Compound, Space group, Theory, Result
TiRu2Si, "Fm-3m, #225", PET-MAD-S 1.6 (machine-learned potential), volume of the unit cell 211.9 Å³; number of formula units Z 4
TaNb2Os4Ir, "Pm, #6", r2SCAN, volume of the unit cell 124.7 Å³; number of formula units Z 1
Ti3SiO6, "P-1, #2", r2SCAN+U, volume of the unit cell 232.0 Å³; number of atoms in the cell 20; volume per atom 11.60 Å³
In2B3As3Sb2, "Imm2, #44", r2SCAN, volume of the unit cell (Z = 2) 418.2 Å³; volume per atom 20.91 Å³
NbTi3C2, "Pm, #6", HSEsol, volume of the unit cell 77.81 Å³; number of formula units Z 1
YRuCu, "Pnma, #62", r2SCAN, volume of the unit cell 215.0 Å³; number of formula units Z 4; volume per atom 17.92 Å³
La2CuSn6, "Amm2, #38", PBEsol, volume of the unit cell 469.2 Å³; number of atoms in the cell 18; volume per atom 26.07 Å³
Ba2NiWO6, Fm-3m, r2SCAN, volume of the unit cell (Z = 4) 526.4 Å³